{"formula": "NaErP2S6", "sg": "P-1, no. 2", "xc": "DFT-r2SCAN", "Pugh's ratio B/G": 1.77, "longitudinal acoustic velocity [km s⁻¹]": 4.01, "transverse sound velocity [km s⁻¹]": 2.27, "mean sound velocity v_m [km s⁻¹]": 2.53, "Debye temperature θ_D [K]": 267, "minimum lattice thermal conductivity κ_min [W/(m·K)]": 0.60}